First-principles data

Cu2TiSe3 (Pmmn)
functional: r²SCAN
volume of the unit cell (12 atoms): 271.6 Å³
volume per atom: 22.63 Å³